Q: What does r²SCAN give for CuTi(PO4)2 in P1, No. 1?
A: The energy above the convex hull is 47 meV atom⁻¹, the cohesive energy (E_coh) is 5.50 eV atom⁻¹, the total density of states (TDOS) at EF is 0.17 per eV per atom, the γ_bare is 4.8 mJ/(mol K²) and the theoretical density is 3.47 g/cc.

Q: What does PBEsol+DMFT give for Ti3In in Pm-3m?
A: The Sommerfeld constant is 12.220 mJ/(mol K²).